Simulation summary

AgCuZn₂ (I4̄m2) by PBEsol -> unit cell volume 110.5 Å³, number of atoms in the cell 8
α-N (Pa3̄) by SevenNet-l3i5+D3(BJ) (machine-learned potential) -> unit cell volume (8 atoms) 167.0 Å³, volume per atom 20.87 Å³
B1 CsF by PET-MAD-S 1.6+D3(BJ) (machine-learned potential) -> unit cell volume 214.4 Å³, number of atoms in the cell 8
CaEuCr₂O₆ (Pmn2₁) by r2SCAN+U -> unit cell volume (20 atoms) 217.0 Å³
Ca₂Ir₄PtB₄ (Fmmm) by r²SCAN -> unit cell volume (44 atoms) 614.2 Å³
Hf₂TaSn (Cmcm) by rev-vdW-DF2 -> unit cell volume (Z = 4) 332.8 Å³
Hg₃SeTe₂ (Imm2) by Stillinger-Weber (force field) -> unit cell volume (12 atoms) 381.0 Å³
PbBi₂O₆ (P3̄1m) by MACE-MPA-0 (machine-learned potential) -> unit cell volume (Z = 1) 150.7 Å³
vacancy-ordered double perovskite Rb2TiCl6 (Fm-3m) by PBE -> unit cell volume 1048 Å³, number of formula units Z 4
NaCrIBr₂ (Pnma) by r2SCAN+rVV10 -> unit cell volume (20 atoms) 545.0 Å³, volume per atom 27.25 Å³
Sc2Au3P4 (P4/mmm) by r2SCAN+rVV10 -> unit cell volume (Z = 1) 171.5 Å³, volume per atom 19.05 Å³
TlGaAl₃As₅ (Imm2) by LDA -> unit cell volume 471.8 Å³, number of atoms in the cell 20